Calculated properties

We ran r2SCAN on the neutral F vacancy in monoclinic Mg3Ba2F10 [C2/m, #12] (Wyckoff position 4i (0.26, 0, 0.72), F-rich limit) and found that its unrelaxed formation energy is 6.92 eV and its change of net moment is 1 μB.
When a neutral Cu vacancy in TiCu2P [I41/amd] (site 8e at 0 0.25 0.28, Cu-rich) is calculated with r2SCAN, the unrelaxed formation energy is 0.71 eV and the change of net moment is 0.0 μB.